Simulation summary

Sr2Pd2Al [I4/mmm] was studied in r2SCAN, where its cell volume V (Z = 2) equals 272.6 Å³.

Within TM, tetragonal Y<sub>2</sub>PtAg [P4/mmm] is found to have a unit cell volume of 88.10 Å³, a number of atoms in the cell of 4 and a volume per atom of 22.03 Å³.